Calculated properties

Formula, Symmetry, Method, Result
CaSnWO6 (calcium tin tungsten oxide), #149, r²SCAN, calculated Eg 3.1 eV
Bi1 C1 Sc2, #166, r²SCAN, electric field gradient Vzz at Bi -78.8 ×10²¹ V/m²; EFG asymmetry parameter η at the Bi site 0.00; size of the Bi NMR quadrupolar coupling CQ 804 MHz; highest NQR transition frequency for Bi 134 MHz